First-principles data

## La₃NiPd [C2/m]
r²SCAN results
Pd quadrupolar coupling magnitude: 161 MHz
frequency of the uppermost Pd NQR line: 47.5 MHz

## Bi₂InLa₆Te₃ [C2/m]
r²SCAN+rVV10 results
Bi quadrupolar coupling magnitude: 45.6 MHz
frequency of the uppermost Bi NQR line: 7.59 MHz